DFT results

| formula | symmetry | theory | remark | harmonic mean of the directional hole effective masses [m0] |
|---|---|---|---|---|
| SnMg6O8 | #225 | PBEsol+D3(BJ) | doubtful | 1.492 |